Calculated properties

Crystal, Symmetry, System, Functional, Result
V2W3C5, No. 187, -, PBEsol+DMFT, largest lasting moment of a d shell in the paramagnet 0.227 μB; largest instantaneous moment of a d shell 1.749 μB; mass enhancement of the quasiparticles 1.177
AlAu3Mn2, No. 99, "neutral vacancy on the Au sublattice (next to 5 Au and 5 Mn), 24-atom supercell", PBEsol+DMFT, largest lasting moment of a d shell in the paramagnet 3.924 μB; largest instantaneous moment of a d shell 3.999 μB
NbBaF6, No. 225, with the lattice vectors of SrNbF6, PBEsol+DMFT, largest lasting moment of a d shell in the paramagnet 0.904 μB; largest instantaneous moment of a d shell 1.285 μB
Ti2WNbC4, P4mm, -, PBEsol+DMFT, largest lasting moment of a d shell in the paramagnet 0.067 μB; largest instantaneous moment of a d shell 1.644 μB; mass enhancement of the quasiparticles 1.041
TiZrSi, No. 129, 1/1 superlattice, PBEsol+DMFT, largest lasting moment of a d shell in the paramagnet 0.194 μB; largest instantaneous moment of a d shell 1.638 μB; mass enhancement of the quasiparticles 1.132
NiCuYP2, No. 119, -, PBEsol+DMFT, largest lasting moment of a d shell in the paramagnet 0.037 μB; largest instantaneous moment of a d shell 0.953 μB; mass enhancement of the quasiparticles 1.063
NbTiN, No. 129, -, PBEsol+DMFT, largest lasting moment of a d shell in the paramagnet 0.082 μB; largest instantaneous moment of a d shell 1.733 μB; mass enhancement of the quasiparticles 1.135
NbF4, No. 139, "(001) biaxial strain, ε∥ = +3%, ε⊥ = 0", PBEsol+DMFT, largest lasting moment of a d shell in the paramagnet 0.959 μB; largest instantaneous moment of a d shell 1.357 μB